Calculated properties

Si0.75Ge0.25/Si on Si(001) | HSE06 + SOC | electron barrier from the first layer into the second: -0.0772 eV | hole barrier from the first layer into the second: 0.264 eV | calculated first layer's gap: 0.936 eV | calculated second layer's gap: 1.12 eV; vs lab value: the interface of Si with Si0.75Ge0.25: conduction band offset = 0 eV (in size, film, strained, on unstrained Si (y = 0), error 60 meV, in situ x-ray photoemission); the interface of Si0.75Ge0.25 with Si: valence band offset = 0.13 eV (Si0.75Ge0.25's edge is the higher)
Ga₄SnSb₂Se (I-42m, #121) | HSE06 + SOC | undoped Seebeck coefficient with scattering by density of states (300 K): -966 μV/K | undoped Seebeck coefficient with scattering by density of states (600 K): -478 μV/K | undoped Seebeck coefficient with scattering by density of states (900 K): -324 μV/K
In2VF6 (C2/m), spins alternating (010) planes | BLYP | magnetic moment: 0.00 μB per atom
C7H6CuMo2N4O7 (P-1) | r2SCAN+rVV10 | field gradient Vzz (Cu): -8.86 ×10²¹ V/m² | field gradient's asymmetry (Cu): 0.19 | quadrupole coupling size (Cu): 47.2 MHz | highest NQR line (Cu): 23.7 MHz
LiBC (P6₃/mmc, #194) | r2SCAN | volume: 7.6 Å³ per atom
ordered In₀.₂Ga₀.₈P₀.₆As₀.₄ (R3m, #160), +1.5% axial strain in the [11-20] direction | PBEsol | energy relative to the unstrained cell: 1.712 meV/atom | uniaxial stress, positive in tension: 1.639 GPa
cubic BaTe(100) grown on tetragonal CuInSe₂(110) | r2SCAN+rVV10 with HSE06 band edges | valence offset (film less substrate): -0.0732 eV | conduction offset (film less substrate): 1.23 eV
MnTeS2 (P2/m) | r2SCAN+rVV10 | energy above hull: 56 meV/atom | cohesive energy: 3.57 eV/atom | density: 4.39 g/cm³ | formation energy with spin-orbit coupling: -0.546 eV/atom
HfTi₂Ni (P4/mmm, #123) | r2SCAN | permittivity at 633 nm (ε1): -7.8 | permittivity at 633 nm (ε2): 21
Hf₂C (Fd-3m, #227), dilute solid solution of bismuth | r2SCAN (remark: it replaces Hf) | heat of solution at saturation: 4.69 eV | change of volume: 5.6 Å³ per solute atom
Zr₃Pd₄Bi₂Sb₂ (I-42m, #121) | r2SCAN + SOC (remark: The undoped crystal's own electrons and holes change the coefficient by 10 μV/K or more up to 10¹⁸ per cm³ at 600 K and up to 10¹⁹ at 900 K, and the second set's often at heavier doping and lower temperature too. Those values, of which some even have their sign reversed, hang on the gap, and on giving electrons and holes the same relaxation time. HSE06 gives these bands a gap of 0.58 eV) | undoped conductivity over relaxation time (a, 300 K): 0.00026 ×10¹⁸ per Ω m s | undoped conductivity over relaxation time (a, 600 K): 0.066 ×10¹⁸ per Ω m s | undoped conductivity over relaxation time (a, 900 K): 0.54 ×10¹⁸ per Ω m s | undoped conductivity over relaxation time (c, 300 K): 5.1e-05 ×10¹⁸ per Ω m s | undoped conductivity over relaxation time (c, 600 K): 0.022 ×10¹⁸ per Ω m s | undoped conductivity over relaxation time (c, 900 K): 0.29 ×10¹⁸ per Ω m s
Ni2MnSe6 (C2/m) | r2SCAN+rVV10 | resistivity times mean free path along worst axis: 36.7 ×10⁻¹⁶ Ω m² | spin polarisation of current: 62 %
HfTe₂/phosphorene monolayer | r2SCAN+rVV10 with HSE06 band edges (remark: this method failed a lab check: a barrier's change between two contacts, against spectra) | electron barrier: 0.95 eV | hole barrier: 0.567 eV
In2(TeO3)3 (Pnma) | r2SCAN | hole mass (along a): 1.3 m_e | hole mass (along c): 9.3 m_e
Sr₂PdLi (P4/mmm, #123) | OFR2 | density of states within about 0.2 eV of the Fermi level: 0.689 states/eV per atom | mean Fermi velocity: 4.646 10⁵ m/s
Hf₆MnP₂ (P-62m, #189) | r2SCAN | states at the Fermi level per eV per atom of its element (Hf 5d): 0.60 | states at the Fermi level per eV per atom of its element (Mn 3d): 0.55 | states at the Fermi level per eV per atom of its element (P 3p): 0.055